Calculated properties

Compound; Space group; System; Functional; Remark; Result
zirconium copper phosphide ZrCu2P2; I4/mmm, #139; -; r2SCAN; -; total magnetic moment per atom 0.00 μB per atom
cerium plutonium iodide CePu3I8; C2/m, #12; -; r2SCAN+rVV10; -; V/N 40.8 Å³/atom
Heusler ZrAu2In; -; -; HISS; -; density of states N(E) averaged over approximately EF ± 0.2 eV 0.259 states/eV per atom
Sc4GaSe2S; P2/m; -; r2SCAN; -; "L* (CIELAB colour) 69; CIELAB a* (+ red, − green) 1; yellowness (b*) 7; chroma in the CIE L*a*b* colour space 7"
cesium yttrium cobalt selenide CsYCoSe3; Cmcm, #63; -; r2SCAN+rVV10; -; total magnetic moment per atom 0.00 μB per atom
Mg2ZnCdSe4; Cm; -; PBEsol; -; "softest optical mode frequency at q = 0 (negative if unstable) 42.37 1/cm; ε∞ (isotropic average) 5.964; directionally averaged long-wavelength refractive index 2.442"
KTlH2Cl4; I422, #97; -; MS1; -; E_form -1.01 eV per atom
tantalum molybdenum carbide Ta2Mo2C3; C2/m, #12; -; r2SCAN; -; "ε″ (interband, 3 eV) 18; ε″ (interband, 5 eV) 12"
La5Sn3C; P63/mcm; -; r2SCAN; -; E_form -0.75 eV per atom
Y2Ni15Ga2; R-3m; -; r2SCAN; -; E_form -0.24 eV per atom
intermetallic Mg4Ag4Ga3; C2/m, #12; -; r2SCAN; -; "unscreened plasma frequency 5.56 eV; root mean square (RMS) electron velocity on the Fermi surface 9.28 ×10⁵ m/s; ρ0 × λ 15.4 ×10⁻¹⁶ Ω m²; minimum unscreened plasma frequency 4.38 eV; Drude plasma energy (maximum over directions) 6.30 eV; product of resistivity and electron mean free path along the most favourable axis 12.5 ×10⁻¹⁶ Ω m²"
intermetallic Sc6Cu5Ag; Cmmm, #65; -; r2SCAN; -; "NN Sc–Cu separation 2.77 Å; NN Sc–Ag separation 2.86 Å"
Nb6CN5; Amm2, #38; -; PET-MAD-S 1.6 (machine-learned potential); -; V/N 11.6 Å³/atom
cerium aluminum germanide CeAl2Ge2; P-3m1, #164; -; r2SCAN; -; maximum ρλ over the transport axes 69.9 ×10⁻¹⁶ Ω m²
intermetallic YMgAl; P-62m, #189; -; r2SCAN; -; "wavelength of the dip in R(λ) 620 nm; reflectivity at the dip 60 %"
NbSe2/1L WSi2N4; -; -; r2SCAN+rVV10; -; "unrelaxed W_sep 0.309 J/m^2; interfacial spacing 3.36 Å; contact work function 5.79 eV; ΔE_vac on adding the sheet -0.601 eV"
intermetallic Zr4AgIn; Cmmm, #65; -; r2SCAN; -; "elastic stiffness constant C44 52.5 GPa; elastic stiffness constant C55 44.1 GPa; elastic stiffness constant C66 51.6 GPa"
AgAlSeS; Cc, #9; hole carriers; HSE06 with spin–orbit coupling; -; "peak τ-scaled power factor σS²/τ at 300 K 24 ×10¹⁰ W/(m K² s); peak τ-scaled power factor σS²/τ at 600 K 36 ×10¹⁰ W/(m K² s); peak τ-scaled power factor σS²/τ at 900 K 38 ×10¹⁰ W/(m K² s)"
La3CrWO6S3; P63/m, #176; -; r2SCAN; -; "percentage change in lattice constant a for a volume change of 1% 0.33; percent expansion of the c axis for 1% volume expansion 0.35"
ScPtAl5; P4/mmm; -; r2SCAN; -; V/N 17.2 Å³/atom
HgZn5S5Se; P3m1, #156; -; MVS; -; CBM effective mass 0.24 m_e
magnesium indium sulfide MgIn4S7; P-3m1, #164; -; r2SCAN+rVV10; "has imaginary modes; without LO-TO splitting"; maximum zone-center phonon frequency (no LO-TO splitting) 342 1/cm
α-tantalum oxyphosphate; -; hole carriers; HSE06 with spin–orbit coupling; -; "600 K Seebeck coefficient when doped to 1e+18 carriers per cubic centimeter 804 uV/K; 600 K Seebeck coefficient when doped to 1e+19 carriers per cubic centimeter 606 uV/K; 600 K Seebeck coefficient when doped to 1e+20 carriers per cubic centimeter 408 uV/K; 600 K Seebeck coefficient when doped to 1e+21 carriers per cubic centimeter 214 uV/K"
Sr2BiInS5; Cmc21; -; r2SCAN+rVV10; -; "hydrostatic pressure coefficient of the energy gap -7.5 meV/GPa; calculated band-gap deformation potential dE_g/d ln V 0.37 eV; calculated slope of the minimum direct gap vs. ln(V/V0) -0.28 eV; bulk modulus 48.9 GPa"
VSbO2F6; P-1, #2; hole carriers; HSE06 with spin–orbit coupling; The holes are so heavy that they may hop rather than move in bands, which the calculation assumes; "peak τ-scaled power factor σS²/τ at 300 K 5.7 ×10¹⁰ W/(m K² s); peak τ-scaled power factor σS²/τ at 600 K 3.8 ×10¹⁰ W/(m K² s); peak τ-scaled power factor σS²/τ at 900 K 3.1 ×10¹⁰ W/(m K² s)"
WRh5Ga4; P4/mmm; -; r2SCAN; -; "average Bader volume of W 14.4 Å³; average Bader volume of Rh 16.0 Å³; average Bader volume of Ga 10.7 Å³"
strontium scandium iridium oxide Sr3Sc2Ir2O12; P42/n, #86; (100) face; r2SCAN; -; surface energy γ 1.20 J/m^2
(110)-oriented intermetallic Hf5Mn4Ga surface; P4/mmm, #123; 4.5 Å thick film; r2SCAN; -; total magnetic moment per atom 0.95 μB per atom
cubic Co2FeAl (110) contact on tetragonal Cu2S (100); -; -; r2SCAN+rVV10 with HSE06 band edges; this method failed a lab check: a barrier's change between two metals on one substrate; "Schottky barrier to the conduction band 0.70 eV; Schottky barrier to the valence band 0.61 eV"
La4Ge3Si; Pmm2, #25; -; r2SCAN; -; "EFG tensor eigenvalue Vzz for Si -3.85 ×10²¹ V/m²; electric field gradient asymmetry η at the silicon nucleus 0.69"
Th4N4I3Br; I4mm, #107; -; PBEsol; without LO-TO splitting; maximum zone-center phonon frequency (no LO-TO splitting) 658 1/cm
indium tantalum selenide InTaSe2; P-6m2, #187; -; r2SCAN+rVV10; -; "bandwidth of hyperbolic dispersion 0.19 eV; chroma 8; L* colour parameter 68; a* (+ red, − green) 5; b* value 7; lowest plasma energy ħω_p over all polarisations 2.94 eV"